Calculated properties

Crystal & Space group & Functional & Incompressibility [GPa] \\
\hline
MoMnAs2 & Pmn21 & r²SCAN & 119 \\
Sr$_{4}$Nb$_{4}$O$_{11}$ & P4/mmm & r²SCAN & 166 \\